Formula & Space group & System & Theory & Calculated E$_g$ (G0W0, target gap for shifting the spectrum) [eV] \\
\hline
SrCd3O4 & Cmmm & gap: G0W0, wavelength: 589, thickness: 500 & G0W0 from r²SCAN & 1.51 \\